| formula | space group | theory | result |
|---|---|---|---|
| CaSnSeS | I-4m2 | PET-MAD-S 1.6+D3(BJ) (machine-learned potential) | unit-cell volume 400.1 Å³; number of atoms in the cell 16 |
| Th$_6$Si$_2$PTe$_3$ | C2/m, monoclinic | r2SCAN+rVV10 | volume of the unit cell (Z = 2) 698.9 Å³ |
| tungsten trioxide | I23, cubic | r2SCAN+rVV10 | volume of the conventional unit cell 414.4 Å³; number of formula units Z 8 |
| CsK2ScP2O8 | P-3m1 | r²SCAN | cell volume (14 atoms) 206.5 Å³ |
| PdAu$_3$In$_3$Sn$_3$ | P3m1, trigonal | GGA-PBEsol | unit cell volume (Z = 1) 225.2 Å³; volume per atom 22.52 Å³ |
| Cu2BeSnSe4 | I-4 | r²SCAN | unit-cell volume (16 atoms) 344.6 Å³ |
| HfTaNb | P3m1 | r²SCAN | cell volume V (Z = 1) 57.90 Å³ |
| Bi2Sn2TeS4 | P-3m1 | HSE06+D3 | volume of the unit cell (Z = 1) 229.6 Å³ |